Simulation summary

Formula  Space group  Case  Method  Result
MnNiS4  Imma, #74  -  r²SCAN  energy above hull 80 meV/atom; cohesive energy 3.81 eV/atom; states at Fermi level 0.10 per eV per atom; unenhanced Sommerfeld coefficient 1.38 mJ/(mol K²); density 3.75 g/cm³
τ-boride B6Ni21Sb2  -  -  r²SCAN+DMFT at 600 K with a fixed double counting  magnetic ions' share of the states at the poorer edge of the gap by DMFT, taken as 0 if there is no gap or a wide band sets it 0.00 %; electronic heat capacity coefficient by DMFT 70.8 mJ/(mol K²)
Br2Cu2O4Yb3  I4/mmm, #139  -  r²SCAN+rVV10  energy above hull 251 meV/atom; cohesive energy 4.88 eV/atom; states at Fermi level 1.25 per eV per atom; unenhanced Sommerfeld coefficient 32.3 mJ/(mol K²); density 8.44 g/cm³; formation energy with spin-orbit coupling -2.211 eV/atom
CoCrO4  Cmcm, #63  -  r²SCAN+U  vibrational entropy (50 K) 5.4 J/(mol K); vibrational entropy (100 K) 25.2 J/(mol K); vibrational entropy (200 K) 71.4 J/(mol K); vibrational entropy (298 K) 110.4 J/(mol K); vibrational entropy (600 K) 196.2 J/(mol K); vibrational entropy (1000 K) 268.2 J/(mol K)
CuGa4IrSr2  Amm2, #38  -  r²SCAN  energy above hull 42 meV/atom; cohesive energy 3.75 eV/atom; states at Fermi level 0.45 per eV per atom; unenhanced Sommerfeld coefficient 8.56 mJ/(mol K²); density 7.00 g/cm³; formation energy with spin-orbit coupling -0.502 eV/atom
K2Zn3(SeO3)4  C2/c  -  r²SCAN  vibrational entropy (50 K) 67 J/(mol K); vibrational entropy (100 K) 187 J/(mol K); vibrational entropy (200 K) 384 J/(mol K); vibrational entropy (298 K) 536 J/(mol K); vibrational entropy (600 K) 853 J/(mol K); vibrational entropy (1000 K) 1109 J/(mol K)
Ni2P4Sr3Zn2  P-3m1, #164  -  r²SCAN  energy above hull 52 meV/atom; cohesive energy 3.72 eV/atom; states at Fermi level 0.39 per eV per atom; unenhanced Sommerfeld coefficient 10.1 mJ/(mol K²); density 4.78 g/cm³
CoGeNiSc  F-43m, #216  under 15 GPa pressure  PBEsol+DMFT  electronic heat capacity coefficient γ 12.076 mJ/(mol K²)
Ti3C2H  P-3m1, #164  -  PBEsol+DMFT at 600 K with a fixed double counting  magnetic ions' share of the states at the poorer edge of the gap by DMFT, taken as 0 if there is no gap or a wide band sets it 0.00 %; electronic heat capacity coefficient by DMFT 14.16 mJ/(mol K²)
Al2N3Ti  Cmmm, #65  -  PBEsol+DMFT  electronic heat capacity coefficient γ 3.642 mJ/(mol K²)
Ge6Mn6Zr  P6/mmm, #191  -  r²SCAN  vibrational entropy (50 K) 20 J/(mol K); vibrational entropy (100 K) 99 J/(mol K); vibrational entropy (200 K) 256 J/(mol K); vibrational entropy (298 K) 370 J/(mol K); vibrational entropy (600 K) 588 J/(mol K); vibrational entropy (1000 K) 750 J/(mol K)
half-Heusler CoSbV  -  under 2.5 GPa pressure  PBEsol+DMFT  electronic heat capacity coefficient γ 42.48 mJ/(mol K²)
CsSbTl2  Cmcm, #63  -  r²SCAN+rVV10  energy above hull 0.0 meV/atom; cohesive energy 2.39 eV/atom; states at Fermi level 0.11 per eV per atom; unenhanced Sommerfeld coefficient 1.04 mJ/(mol K²); density 7.44 g/cm³; formation energy with spin-orbit coupling -0.314 eV/atom
Au6CaSb2  C2/m, #12  -  r²SCAN  energy above hull 97 meV/atom; cohesive energy 3.30 eV/atom; states at Fermi level 0.32 per eV per atom; unenhanced Sommerfeld coefficient 6.75 mJ/(mol K²); density 11.93 g/cm³; formation energy with spin-orbit coupling -0.220 eV/atom
RuCo3Ni3  R3m  -  PBEsol+DMFT  electronic heat capacity coefficient γ 93.94 mJ/(mol K²)
AgK3  Fm-3m, #225  -  r²SCAN  energy above hull 165 meV/atom; cohesive energy 1.19 eV/atom; states at Fermi level 0.41 per eV per atom; unenhanced Sommerfeld coefficient 3.88 mJ/(mol K²); density 2.10 g/cm³